r2SCAN+rVV10 predicts that KAg4As2 [R-3m, No. 166] has a V/N of 21.8 Å³/atom.
GGA-PBE predicts that K4Ag6Se5 [Amm2, No. 38] has a net magnetization of 0.00 Bohr magnetons per atom.
rev-vdW-DF2 gives GaAlO3 [R3m, No. 160] a frequency of the lowest Γ-point optical mode (negative values denote imaginary frequencies) of 111.6 1/cm.
r²SCAN predicts that RbNaTa2O6 [Amm2] has a density of 7.39 g/cm³ and an E_coh of 6.33 eV/atom.
r2SCAN+rVV10 predicts that Hg2ThF6 [Ibam, No. 72] has a formation energy of -2.95 eV/atom.
r²SCAN gives SmCd3 [Pm-3m] a density of 8.23 g/cm³, a signed distance to the hull of all other phases (positive above) of 73 meV atom⁻¹ and a density of states at the Fermi level of 0.90 per eV per atom.
GW (G₀W₀@PBE) gives InGaS2 [R3m, No. 160] a computed E_gap of 1.87 eV.
GGA-PBEsol gives InBNP [P3m1, No. 156] a formation energy of -0.20 eV/atom.